Computed values

When SrCu2GaS4 (I-42m) is calculated with r2SCAN meta-GGA, the mean net atomic charge of Sr from Bader analysis is 1.55 e, the mean net atomic charge of Cu from Bader analysis is 0.61 e, the mean net atomic charge of Ga from Bader analysis is 1.31 e and the mean net atomic charge of S from Bader analysis is -1.02 e. We ran optPBE-vdW on Al<sub>2</sub>InIr<sub>2</sub>NiTi<sub>3</sub> (Amm2) and found that its D(E) averaged from about 0.2 eV below to about 0.2 eV above E<sub>F</sub> is 0.346 states/eV per atom. When a sheet of α-ZrNCl (Pmmn) (2 layers) is calculated with r2SCAN+D3(BJ), the cleavage energy E<sub>cl</sub> is 0.25 J m-2. We ran r2SCAN meta-GGA on Ge<sub>2</sub>NpRh<sub>2</sub> (I4/mmm) (+1.5% biaxial strain in the (110) plane, other dimensions held) and found that its D(E) averaged from about 0.2 eV below to about 0.2 eV above E<sub>F</sub> is 0.531 states/eV per atom, its spin polarisation of the electronic states near the Fermi level is 20.19 % and its largest single-site spin moment (m<sub>max</sub>) is 3.935 μB. We ran r2SCAN+U on B<sub>12</sub>Cu<sub>2</sub>Na<sub>2</sub>O<sub>21</sub> (C2/c) and found that its 3d-projected electron count per Cu site in the occupied bands is 9.2, its mean energy of the filled copper 3d states measured from the valence band edge is -2.88 eV, its 2p-projected electron count per B site in the occupied bands is 1.1, its mean energy of the filled boron 2p states measured from the valence band edge is -5.23 eV, its 2p-projected electron count per O site in the occupied bands is 4.9 and its mean energy of the filled oxygen 2p states measured from the valence band edge is -3.37 eV. When Mn2Rh9Cu (P4/mmm) is calculated with r2SCAN meta-GGA, the computed bandgap is 0.00 eV. When DyNi2Si2 (I4/mmm) is calculated with r2SCAN meta-GGA, the enthalpy of formation is -0.89 eV atom⁻¹. When Br<sub>8</sub>C<sub>8</sub>O<sub>2</sub>Te<sub>2</sub> (P-1) is calculated with r2SCAN+D3(BJ), the enthalpy of formation is 0.06 eV atom⁻¹. We ran r2SCAN meta-GGA on SrPb2IrO6 (P21/c) and found that its magnetization M is 0.00 μB/atom. When InSb-IV (Cmcm) is calculated with r2SCAN+rVV10, the reflectance at a wavelength of 450 nm is 73 %, the reflectance at a wavelength of 550 nm is 72 %, the reflectance at a wavelength of 633 nm is 70 % and the reflectance at a wavelength of 650 nm is 69 %. We ran r2SCAN+rVV10 on GaLa<sub>2</sub>Sb (Cmcm) and found that its bulk modulus B<sub>0</sub> is 51 GPa. When Ag<sub>4</sub>AuSn (Amm2) is calculated with r2SCAN meta-GGA, the density of states at the Fermi level is 0.25 per eV per atom. We ran r2SCAN meta-GGA on Ga<sub>2</sub>Si<sub>5</sub>Sr<sub>4</sub> (P2/m) and found that its interband part of Im ε(ω) at a photon energy of 0.5 eV is 24, its interband part of Im ε(ω) at a photon energy of 0.75 eV is 23, its interband part of Im ε(ω) at a photon energy of 1 eV is 21, its interband part of Im ε(ω) at a photon energy of 1.25 eV is 19, its interband part of Im ε(ω) at a photon energy of 1.5 eV is 18 and its interband part of Im ε(ω) at a photon energy of 2 eV is 15. We ran rev-vdW-DF2 on ordered Zr<sub>0.5</sub>Ti<sub>0.5</sub>C (Pmmn) and found that its volume is 11.5 Å^3/atom. We ran r2SCAN+rVV10 on Hg2UF6 (P-31m) and found that its density of states at the Fermi level is 0.28 per eV per atom. We ran r2SCAN meta-GGA on YMg2Ga6 (P6/mmm) and found that its real dielectric function ε<sub>1</sub>(633 nm) is -13 and its ε″(633 nm) is 30.